[r2SCAN meta-GGA] La2Pd5Ag in I4/mmm: energy of formation = -0.72 eV per atom
[r2SCAN meta-GGA] K₂Li₂NpO₄ in No. 12: energy above hull = 26 meV/atom, cohesive energy = 4.68 eV/atom, density = 5.06 g/cm³, formation energy with spin-orbit coupling = -2.390 eV/atom
[optB88-vdW] gallium(III) antimonide: volume = 30.5 Å³ per atom
[r2SCAN meta-GGA] CoNi₃Sc₂Si₄ in No. 115: shear modulus = 71.8 GPa, Young's modulus = 187 GPa, Poisson ratio = 0.30, density = 5.35 g/cm³, hydrostatic bulk modulus = 157 GPa, universal anisotropy index = 0.31
[r2SCAN meta-GGA] Al₃GaSc₆ in No. 11: volume = 20.2 Å³ per atom
[r2SCAN meta-GGA] Mg₄P₆Rh₇ in No. 229 (remark: metallic, and in good metals electrons carry most of the heat): electronic thermal conductivity by Wiedemann Franz at 300 K = 12 W/(m K), bulk over shear modulus = 2.02, longitudinal sound speed = 6.34 km/s, transverse sound speed = 3.46 km/s, mean sound speed = 3.86 km/s, Debye temperature = 474 K, minimum lattice thermal conductivity = 1.3 W/(m K)
[r²SCAN+U] Bi₂CoMnO₆ in No. 15, at a temperature of 300 K: lattice thermal conductivity (a) = 2.5 W/(m K), lattice thermal conductivity (b) = 2.1 W/(m K), lattice thermal conductivity (c) = 2.6 W/(m K)
[TPSSh] Cl₆Fr₂InK in No. 225: onset of strong absorption (10 per μm) = 5.611 eV, reflectance at 589 nm = 6.664 %, refractive index at 589 nm = 1.696, extinction coefficient at 589 nm = 0.000, refractive index at 193 nm = 1.904, extinction coefficient at 193 nm = 0.007
[HSE06 hybrid DFT] Rh₃W in No. 221: density of states within about 0.2 eV of the Fermi level = 0.522 states/eV per atom, mean Fermi velocity = 4.961 10⁵ m/s
[r2SCAN meta-GGA] Y2NbRh5Zn2 in P4/mbm: states at the Fermi level per eV per atom of its element (Y 4d) = 0.31, states at the Fermi level per eV per atom of its element (Nb 4d) = 0.43, states at the Fermi level per eV per atom of its element (Rh 4d) = 0.31, states at the Fermi level per eV per atom of its element (Zn 3d) = 0.010
[r2SCAN meta-GGA] Hf₂Ir₅Ni in No. 55: states at the Fermi level = 0.56 per eV per atom
[r²SCAN+rVV10] C₆H₁₀O₂N₂·H₂O in No. 2: net moment = 0.00 μB per atom